HSE06 run on CaRhZn2 (space group R3m) finished: unit cell volume (hexagonal axes, Z = 3) = 249.3 Å³, volume per atom = 20.78 Å³